ZrReSi (P-62m); MACE-MPA-0 (machine-learned potential); unit cell volume: 146.1 Å³; number of formula units Z: 3; volume per atom: 16.23 Å³
radium platinum bromide RaPtBr6 (R-3m); r2SCAN; cell volume V (hexagonal axes): 769.7 Å³; number of formula units Z: 3
thallium mercury telluride Tl2Hg3Te4 (C2/c); r2SCAN+rVV10; volume of the unit cell: 1165 Å³; number of formula units Z: 4
wurtzite CdTe (P63mc); bond-order (force field); unit cell volume: 136.3 Å³; number of formula units Z: 2
Al5As4Sb (I-4m2); vdW-DF3-opt2; volume of the conventional unit cell: 488.3 Å³; number of formula units Z: 2
intermetallic Cu9InSn2 (P4/mmm); r2SCAN; unit cell volume: 167.7 Å³; number of formula units Z: 1
B4O7Sr (Pmn21); HSE06; cell volume V: 200.9 Å³; number of formula units Z: 2
intermetallic BaRh2Sn (P63/mmc); r2SCAN; conventional cell volume: 202.5 Å³; number of atoms in the cell: 8
BiGa4NP2 (Pmm2); HSE06; unit-cell volume (Z = 1): 161.9 Å³; volume per atom: 20.24 Å³
L12-ordered CrPt3; WC; cell volume V (4 atoms): 58.19 Å³
vanadium tungsten oxide VWO5 (I4mm); PET-MAD-S 1.6 (machine-learned potential); volume of the unit cell: 230.5 Å³; number of formula units Z: 2
palladium lead antimonide Pd2PbSb (P-6m2); LDA; conventional cell volume: 80.76 Å³; number of atoms in the cell: 4
rutile HfO2 (P42/mnm); PBE; conventional cell volume: 77.12 Å³; number of atoms in the cell: 6
ordered Ga0.25Al0.75As0.5P0.5 (Pm); r2SCAN; cell volume: 172.7 Å³; number of atoms in the cell: 8
Cl4Cs2F2Ge (I4/mmm); SevenNet-l3i5 (machine-learned potential); unit cell volume (18 atoms): 539.5 Å³
AsInO3 (Pnma); r2SCAN; conventional cell volume (Z = 4): 250.6 Å³
intermetallic TiAg (Pm-3m); PBEsol; volume of the unit cell: 33.77 Å³; number of atoms in the cell: 2
TiGe2 (P6222); HISS; unit cell volume (Z = 3): 138.2 Å³
magnesium cadmium tin sulfide MgCdSnS3 (P3m1); HSE06; cell volume V (Z = 1): 125.3 Å³
15R-CSi (R3m); PBE; volume of the unit cell (hexagonal axes): 315.0 Å³; number of formula units Z: 15; volume per atom: 10.50 Å³
intermetallic BaCaZn2Sn2 (P-3m1); r2SCAN; unit cell volume: 167.7 Å³; number of formula units Z: 1
intermetallic Sc2Hf3Fe (P63/mmc); HSE06; volume of the unit cell: 254.1 Å³; number of atoms in the cell: 12
rubidium promethium telluride RbPmTe4 (P4/nbm); r2SCAN+rVV10; unit cell volume (12 atoms): 431.6 Å³
B5NPSb3 (Cm); PBEsol; unit-cell volume: 277.6 Å³; number of atoms in the cell: 20
ordered Al0.875Ga0.125P0.375As0.5Sb0.125 (Pm); PBEsol; cell volume: 361.5 Å³; number of atoms in the cell: 16
cesium copper indium sulfide CsCuIn2S4 (I-4m2); r2SCAN+rVV10; cell volume V (16 atoms): 398.4 Å³; volume per atom: 24.90 Å³
Ti2NbMoN4 (Cmmm); r2SCAN; unit cell volume: 159.6 Å³; number of atoms in the cell: 16; volume per atom: 9.973 Å³
Ba2Y2Si2O9 (P21/c); r2SCAN; unit-cell volume: 922.8 Å³; number of formula units Z: 4
yttrium indium sulfide Y4InS2 (Cmcm); r2SCAN+rVV10; volume of the unit cell (28 atoms): 696.6 Å³
L12 AlZr3; HSE06; unit cell volume: 83.40 Å³; number of atoms in the cell: 4
intermetallic Cu3Co (Pm-3m); r2SCAN; unit cell volume: 46.28 Å³; number of atoms in the cell: 4
Pb4S2SeSn2Te3 (C2); HSE06; cell volume V: 734.7 Å³; number of formula units Z: 2; volume per atom: 30.61 Å³